{"compound": "AlAsSSe3", "space_group": "P1", "method": "DFT (PBEsol)", "cell volume V [Å³]": 151.6, "number of formula units Z": 1}
{"compound": "Rh6As3P", "space_group": "Fmm2", "method": "PET-MAD-S 1.6 (machine-learned potential)", "conventional cell volume [Å³]": 603.2, "number of atoms in the cell": 40}
{"compound": "Yb7Au3", "space_group": "P63mc", "method": "r2SCAN meta-GGA", "unit-cell volume (Z = 2) [Å³]": 568.8}
{"compound": "W2VMo", "space_group": "Fm-3m", "method": "BEEF-vdW", "volume of the unit cell (16 atoms) [Å³]": 246.1}
{"compound": "W2Mo", "space_group": "I4/mmm", "method": "r2SCAN meta-GGA", "volume of the unit cell (Z = 2) [Å³]": 95.28}
{"compound": "La3Nb2N6", "space_group": "I4/mmm", "method": "DFT (PBE)", "cell volume V (22 atoms) [Å³]": 337.0}
{"compound": "NaAgTa2O6", "space_group": "R3", "method": "r2SCAN meta-GGA", "unit cell volume (hexagonal axes, Z = 3) [Å³]": 360.0}
{"compound": "MoPt12", "space_group": "Im-3", "method": "EAM (force field)", "volume of the unit cell [Å³]": 416.0, "number of formula units Z": 2, "volume per atom [Å³]": 16.00}